* K₃AuSe₂ (space group R3̄c, #167): r2SCAN+rVV10 C_V at 50 K 76.8 J/(mol K), C_V at 100 K 120.0 J/(mol K), C_V at 200 K 141.0 J/(mol K), C_V at 298 K 145.8 J/(mol K), C_V at 600 K 148.8 J/(mol K), C_V at 1000 K 149.4 J/(mol K)
* B1 lithium chloride (LiCl): PBEsol coefficient of linear expansion at 300 K averaged over the three principal axes 41.71 ppm/K, average Grüneisen parameter at 300 K 1.875, Cp (300 K) 49.12 J/(mol K), entropy (298.15 K) 57.76 J/(mol K) [experimental value: linear thermal expansion coefficient = 44.76 10⁻⁶/K (cubic, X-ray lattice constants), Grüneisen parameter = 1.52 (298 K, thermal expansion), heat capacity = 49.6 J/(mol K), standard entropy = 59.3 J/(mol K) (cubic, 298 K)]
* ZnSnSbP (space group Cc, #9): r2SCAN+rVV10 S_vib at 50 K 20.4 J/(mol K), S_vib at 100 K 53.2 J/(mol K), S_vib at 200 K 105.2 J/(mol K), S_vib at 298 K 141.2 J/(mol K), S_vib at 600 K 208.0 J/(mol K), S_vib at 1000 K 258.4 J/(mol K)
* KAu₂O₄ (space group I4₁/a, #88): r2SCAN energy above the hull (EAH) 0.0 meV/atom, atomisation energy per atom 3.30 eV/atom, density of states at the Fermi energy 0.32 per eV per atom, Sommerfeld parameter γ from the bare DOS at E_F 5.32 mJ/(mol K²), density 7.68 g cm⁻³, heat of formation with spin-orbit effects included -0.612 eV/atom
* Zr4TaFe5 (space group P4/mmm): r2SCAN energy above the hull (EAH) 120 meV/atom, atomisation energy per atom 5.44 eV/atom, density of states at the Fermi energy 0.47 per eV per atom, Sommerfeld parameter γ from the bare DOS at E_F 11.1 mJ/(mol K²), density 8.70 g cm⁻³, heat of formation with spin-orbit effects included -0.035 eV/atom
* a-Co₅₇B₃₄P₉ (at.%): r2SCAN (remark: a learned potential made the glass) vibrational entropy S_vib at 300 K 2.47 k_B per atom, energy of zero-point motion 61.5 meV/atom
* Ti₆O (space group P3̄1m, #162), (112̄0) biaxial strain, ε = -2.4%: PBEsol+DMFT electronic specific heat coefficient C_el/T 15.505 mJ/(mol K²)
* RbLaMo₂O₈ (space group P4/nnc, #126): r2SCAN C_V at 50 K 62 J/(mol K), C_V at 100 K 128 J/(mol K), C_V at 200 K 196 J/(mol K), C_V at 298 K 230 J/(mol K), C_V at 600 K 275 J/(mol K), C_V at 1000 K 289 J/(mol K)
* Sr2MgCu3Sb4 (space group P-4m2): r2SCAN energy above the hull (EAH) 36 meV/atom, atomisation energy per atom 3.29 eV/atom, density of states at the Fermi energy 0.09 per eV per atom, Sommerfeld parameter γ from the bare DOS at E_F 2.2 mJ/(mol K²), density 6.12 g cm⁻³, heat of formation with spin-orbit effects included -0.574 eV/atom
* CdPtSn₂O₆ (space group Cmmm, #65): r2SCAN energy above the hull (EAH) 34 meV/atom, atomisation energy per atom 4.50 eV/atom, density of states at the Fermi energy 0.07 per eV per atom, Sommerfeld parameter γ from the bare DOS at E_F 1.6 mJ/(mol K²), density 8.45 g cm⁻³, heat of formation with spin-orbit effects included -1.457 eV/atom
* D019 WIr3 (space group P63/mmc): r2SCAN S_vib at 50 K 9.2 J/(mol K), S_vib at 100 K 42.4 J/(mol K), S_vib at 200 K 98.0 J/(mol K), S_vib at 298 K 134.8 J/(mol K), S_vib at 600 K 202.8 J/(mol K), S_vib at 1000 K 253.6 J/(mol K)
* La2Fe2S5 (space group Cmc21): r2SCAN S_vib at 50 K 28.8 J/(mol K), S_vib at 100 K 95.4 J/(mol K), S_vib at 200 K 210.6 J/(mol K), S_vib at 298 K 290.7 J/(mol K), S_vib at 600 K 441.0 J/(mol K), S_vib at 1000 K 554.4 J/(mol K)